1. SrHI3O9 [P21/c]: SCAN volume 14.7 Å3/atom
2. magnesium metaphosphate [No. 15]: r2SCAN C11 162 GPa, C12 53.2 GPa, C13 39.5 GPa, C22 138 GPa, C23 45.2 GPa, C33 223 GPa
3. Bi4Te5Se [No. 12]: HSE06 with spin–orbit coupling Seebeck coefficient S of the undoped material in its most conductive direction at 300 K -20 μV K⁻¹, Seebeck coefficient S of the undoped material in its most conductive direction at 600 K -32 μV K⁻¹, Seebeck coefficient S of the undoped material in its most conductive direction at 900 K -44 μV K⁻¹, S (undoped, second-best conducting axis, 300 K) -28 μV K⁻¹, S (undoped, second-best conducting axis, 600 K) -39 μV K⁻¹, S (undoped, second-best conducting axis, 900 K) -56 μV K⁻¹
4. LiMnSb [No. 129]: r2SCAN (remark: not the ground state; doubtful) lowest optical phonon frequency at Γ (imaginary shown as negative) 71.36 cm-1
5. Ba5Rh2Ag [No. 140]: r2SCAN spectral width of the hyperbolic regime 0.00 eV, mean interband ε″ (800–2500 nm) 26
6. YBiO4 [P2/c]: r2SCAN with spin–orbit coupling (remark: The undoped crystal's own electrons and holes change the coefficient by 10 μV/K or more up to 10¹⁸ per cm³ at 900 K, and the second set's often at heavier doping and lower temperature too. Those values hang on the gap, and on giving electrons and holes the same relaxation time. r2SCAN usually makes a gap too narrow. HSE06 gives these bands a gap of 2.20 eV) undoped conductivity σ divided by scattering time τ at 900 K 0.0060 ×10¹⁸ per Ω m s
7. BaSr17 [No. 12]: r2SCAN logarithmic volume derivative of the magnetic moment 0.01
8. (100)-oriented niobium dioxide surface [No. 12], O termination above Nb: r2SCAN workfunction 4.12 eV
9. TaW2Fe9 [R-3m]: r2SCAN tantalum 5d occupation number per atom 4.0, EF-referenced center of mass of the occupied Ta 5d partial DOS -2.73 eV, tungsten 5d occupation number per atom 5.1, EF-referenced center of mass of the occupied W 5d partial DOS -2.71 eV, iron 3d occupation number per atom 6.8, EF-referenced center of mass of the occupied Fe 3d partial DOS -2.74 eV
10. 2D heterostructure PbFI/ZrSeS: r2SCAN+rVV10 adhesion energy 11.2 meV/Å², separation between the two sheets 3.56 Å, interface dipole Δ -0.144 eV
11. Na3CrH6 [C2/m], -0.5% biaxial strain in the (001) plane: PBEsol volume 11.0 Å3/atom
12. Zr2Rh [No. 62]: r2SCAN unscreened Drude plasma energy 3.17 eV, minimum Drude plasma frequency over polarization directions 2.49 eV, lowest plasmon energy 14.30 eV, solar absorptance αs (opaque) 45 %, T_lum (film thickness 10 nm) 25 %, spectral width of the hyperbolic regime 0.00 eV
13. CsLaZnTe3 [No. 63]: HSE06 calculated electronic band gap 2.27 eV; vs observed: band gap 2.12 eV (orthorhombic, approximate)
14. russellite bismuth tungstate, tin substituting for bismuth, on the 4a site, fractional coordinates 0.02, 0.08, 0: HSE06 charge-state transition level (+/-) referenced to the VBM 2.38 eV, charge-state transition level (+/-) under the CBM 0.98 eV
15. Ag2CdSiSe4 [I-42m], Cd on Ag's site, in the growth that favours it most: r2SCAN+rVV10 with HSE06 band edges ΔHf (EF = E_VBM + Eg/2) 0.27 eV
16. YScRuRh [No. 99]: r2SCAN unscreened Drude plasma energy 5.56 eV, minimum Drude plasma frequency over polarization directions 5.46 eV, lowest plasmon energy 10.97 eV, −ε1/ε2 at 633 nm 0.20, solar absorptance αs (opaque) 41 %, T_lum (film thickness 10 nm) 37 %